## Cs2Se3Th (space group #63)
r2SCAN+rVV10 results
unit cell volume: 1012 Å³
number of formula units Z: 4

## MgO (space group #221)
SevenNet-0 (machine-learned potential) results
unit cell volume: 18.77 Å³
number of formula units Z: 1

## MoPd2 (space group Immm)
PBEsol results
unit cell volume: 87.16 Å³
number of formula units Z: 2

## AuTiZn6 (space group #123)
r2SCAN results
unit cell volume: 117.4 Å³
number of formula units Z: 1

## hcp Ni
PW91 results
unit cell volume (2 atoms): 21.82 Å³

## Ge9Si5 (space group #160)
PBEsol results
unit cell volume (hexagonal axes): 911.2 Å³
number of formula units Z: 3

## InLaMgZn2 (space group #22)
HSE06 results
unit cell volume: 457.6 Å³
number of atoms in the cell: 20

## Sc3B5P8 (space group Pm)
PBEsol results
unit cell volume: 229.0 Å³
number of atoms in the cell: 16